First-principles data

Ag2Cu3 (C2/m) / PBEsol / lowest Γ-point phonon frequency excluding acoustic modes (imaginary reported as negative): 112.0 cm-1 / electron-phonon coupling constant λ: 0.146 / conduction-electron mean free path at 300 K: 36.63 nm
Ag3ZnPt4La2 (C222), (100) plane strained biaxially by -2% / r²SCAN / lowest Γ-point phonon frequency excluding acoustic modes (imaginary reported as negative): 39.12 cm-1
CsCl-type RuSi (Pm-3m), under +3.38% shear between [110] and [001] / PET-OMAD-S (machine-learned potential) / lowest Γ-point phonon frequency excluding acoustic modes (imaginary reported as negative): 200.2 cm-1
CaPbScIn (F-43m) / HSE06 / lowest Γ-point phonon frequency excluding acoustic modes (imaginary reported as negative): 95.67 cm-1